According to r2SCAN meta-GGA, a pair made of Al at the Ti position and N at the O position (Al_Ti–N_O) in anatase (titanium dioxide) has an E_bind ((Al_Ti-N_O) (q = +4) formed from Al_Ti (q = -1) + N_O (q = +5), positive means attraction) of 0.93 eV, an E_bind ((Al_Ti-N_O) (q = +1) formed from Al_Ti (q = -1) + N_O (q = +2), positive means attraction) of 0.60 eV and an E_bind ((Al_Ti-N_O) (q = -2) formed from Al_Ti (q = -1) + N_O (q = -1), positive means attraction) of -0.36 eV.
According to r2SCAN meta-GGA, F on O's site next to a vacancy of O in Si2N2O (space group Cmc21) has an E_bind ((F_O-v_O) (q = +3) formed from F_O (q = +1) + v_O (q = +2), positive means attraction) of -0.89 eV, an E_bind ((F_O-v_O) (q = +1) formed from F_O (q = +1) + v_O (q = 0), positive means attraction) of 0.02 eV, an E_bind ((F_O-v_O) (q = -1) formed from F_O (q = -1) + v_O (q = 0), positive means attraction) of 0.10 eV and an E_bind ((F_O-v_O) (q = -2) formed from F_O (q = -1) + v_O (q = -1), positive means attraction) of -0.14 eV.
According to HSE06 hybrid DFT, a pair made of Mg at the Al position and a Cu interstitial defect (Mg_Al–Cu_i) in corundum (alumina) (remark: Mg_Al–Cu_i(+2) can rearrange into a lower defect; Mg_Al–Cu_i can rearrange into a lower defect) has an E_bind (Fermi level at the valence band maximum, positive means attraction) of 0.61 eV.
At the HSE06 hybrid DFT level, a pair made of N at the P position and a missing In atom (N_P–v_In) in zinc-blende indium phosphide (space group F-43m, #216) (remark: N_P–v_In(+1) can rearrange into a lower defect; the host may rearrange around N_P–v_In(+1); N_P–v_In can rearrange into a lower defect; v_In(0) can rearrange into a lower defect; the host may rearrange around v_In(0); v_In can rearrange into a lower defect) shows an E_bind ((N_P-v_In) (q = +1) formed from N_P (q = 0) + v_In (q = 0) + h⁺, positive means attraction) of 1.23 eV.
At the HSE06 hybrid DFT level, a pair made of Zn at a substitutional site and the Si self-interstitial (Zn_Si–Si_i) in diamond cubic silicon (remark: Zn_Si–Si_i(0) has rearranged away from the named sites) shows an E_bind (Fermi level at the conduction band minimum, positive means attraction) of 2.51 eV and an E_bind (neutral defects, positive means attraction) of 3.90 eV.
According to r2SCAN meta-GGA, a pair made of N at the P position and O at the P position (N_P–O_P) in zinc-blende gallium phosphide has an E_bind ((N_P-O_P) (q = +1) formed from N_P (q = 0) + O_P (q = +1), positive means attraction) of 0.17 eV, an E_bind ((N_P-O_P) (q = 0) formed from N_P (q = 0) + O_P (q = 0), positive means attraction) of 0.25 eV and an E_bind ((N_P-O_P) (q = -1) formed from N_P (q = 0) + O_P (q = -1), positive means attraction) of 0.33 eV.
At the HSE06 hybrid DFT level, a pair made of N at the O position and S at the O position (N_O–S_O) in wurtzite zinc oxide (remark: N_O–S_O can rearrange into a lower defect) shows an E_bind ((N_O-S_O) (q = +2) formed from N_O (q = +2) + S_O (q = 0), positive means attraction) of 1.08 eV, an E_bind ((N_O-S_O) (q = +1) formed from N_O (q = +1) + S_O (q = 0), positive means attraction) of 0.83 eV, an E_bind ((N_O-S_O) (q = 0) formed from N_O (q = 0) + S_O (q = 0), positive means attraction) of 0.24 eV and an E_bind ((N_O-S_O) (q = -1) formed from N_O (q = -1) + S_O (q = 0), positive means attraction) of 0.01 eV.
According to r2SCAN meta-GGA, a pair made of O at the C position and P at the C position (O_C–P_C) in 4H-silicon carbide has an E_bind ((O_C-P_C) (q = +3) formed from O_C (q = +2) + P_C (q = +1), positive means attraction) of -0.83 eV and an E_bind ((O_C-P_C) (q = +1) formed from O_C (q = 0) + P_C (q = +1), positive means attraction) of 1.08 eV.